Calculated properties

With r2SCAN meta-GGA, we obtain for Sc2C (R-3m) a volume of the conventional unit cell (hexagonal axes) of 159.5 Å³ and a number of atoms in the cell of 9. With r²SCAN-L, we obtain for Fe2P-type Pd2Ge a volume of the conventional unit cell of 138.5 Å³ and a number of formula units Z of 3. With r²SCAN+U+rVV10, we obtain for NaNiIO6 (No. 149) a volume of the conventional unit cell (9 atoms) of 106.8 Å³. With DFT (PBEsol), we obtain for La2LuScO6 (No. 6) a volume of the conventional unit cell (Z = 1) of 159.7 Å³. Calculations on LaRuCrSi2 (No. 119) with PET-OMat-S (machine-learned potential) yield a volume of the conventional unit cell (10 atoms) of 179.4 Å³. Calculations on Na5UTe5 (No. 12) with r²SCAN+rVV10 yield a volume of the conventional unit cell of 750.6 Å³ and a number of atoms in the cell of 22. With HSE06 hybrid DFT, we obtain for Y2S3 (No. 62) a volume of the conventional unit cell of 429.0 Å³ and a number of atoms in the cell of 20. Calculations on Hf2CO (No. 123) with r2SCAN meta-GGA yield a volume of the conventional unit cell (4 atoms) of 47.96 Å³ and a volume per atom of 11.99 Å³. Calculations on 6R-TaS2 (R3m) with optB86b-vdW yield a volume of the conventional unit cell (hexagonal axes, Z = 6) of 344.2 Å³. Calculations on ScIn3S6 (No. 148) with HSE06 hybrid DFT yield a volume of the conventional unit cell (hexagonal axes, 60 atoms) of 1310 Å³ and a volume per atom of 21.84 Å³. Calculations on CuPt-ordered In0.5Ga0.5Sb with r²SCAN+rVV10 yield a volume of the conventional unit cell (hexagonal axes) of 378.6 Å³ and a number of atoms in the cell of 12. With HSE06 hybrid DFT, we obtain for K2GaH5 (No. 123) (remark: doubtful: two programs disagree under PBEsol) a volume of the conventional unit cell of 124.5 Å³, a number of formula units Z of 1 and a volume per atom of 15.57 Å³. Calculations on Ga3AlNAs3 (No. 156) with PET-OMat-S (machine-learned potential) yield a volume of the conventional unit cell (Z = 1) of 165.2 Å³ and a volume per atom of 20.64 Å³. Calculations on Ge5SiO12 (No. 2) with r2SCAN meta-GGA yield a volume of the conventional unit cell (18 atoms) of 160.7 Å³. Calculations on Ir3RuO8 (Immm) with MACE-MPA-0 (machine-learned potential) yield a volume of the conventional unit cell of 265.3 Å³ and a number of formula units Z of 2. Calculations on Au5Ga2Sn2 (No. 2) with optPBE-vdW yield a volume of the conventional unit cell of 192.0 Å³ and a number of atoms in the cell of 9. Calculations on TcFe4Al (No. 2) with r2SCAN meta-GGA yield a volume of the conventional unit cell of 149.5 Å³, a number of atoms in the cell of 12 and a volume per atom of 12.46 Å³. Calculations on joegoldsteinite (MnCr2S4) with r2SCAN meta-GGA yield a volume of the conventional unit cell of 1032 Å³ and a number of atoms in the cell of 56. Calculations on K4Ge4As2SbP (No. 8) with r2SCAN meta-GGA yield a volume of the conventional unit cell of 670.8 Å³, a number of atoms in the cell of 24 and a volume per atom of 27.95 Å³. With r²SCAN+rVV10, we obtain for CsNO3 (No. 186) a volume of the conventional unit cell (Z = 2) of 192.5 Å³. Calculations on GaAlNSb (No. 31) with r²SCAN+D3(BJ) (remark: doubtful: the cell's symmetry or starting geometry may have kept it from a lower structure) yield a volume of the conventional unit cell (8 atoms) of 149.4 Å³. With r2SCAN meta-GGA, we obtain for SrCaCuGeSi2 (Fmmm) a volume of the conventional unit cell (48 atoms) of 1048 Å³. Calculations on Rb2PdAu2(CN)4 (No. 2) with HSE06 hybrid DFT yield a volume of the conventional unit cell (13 atoms) of 332.8 Å³. Calculations on keatite (SiO2) with Vashishta (force field) yield a volume of the conventional unit cell (Z = 12) of 491.1 Å³.